DFT results

According to GGA-PBE, CaFe6Ni3As5 (P63/mmc) has a unit-cell volume (30 atoms) of 446.1 Å³.